Computed values

Within r2SCAN+SOC, holes in CaSnTeO₆ (P312, no. 149) (remark: The holes are so heavy that they may hop rather than move in bands, which the calculation assumes) is found to have a Seebeck coefficient at 900 K (doping 1e+18 per cm³) of 884 μV/K, a Seebeck coefficient at 900 K (doping 1e+19 per cm³) of 685 μV/K, a Seebeck coefficient at 900 K (doping 1e+20 per cm³) of 487 μV/K and a Seebeck coefficient at 900 K (doping 1e+21 per cm³) of 290 μV/K.
GaNbF6 (R-3) was studied in r2SCAN meta-GGA, where its bulk modulus equals 9 GPa.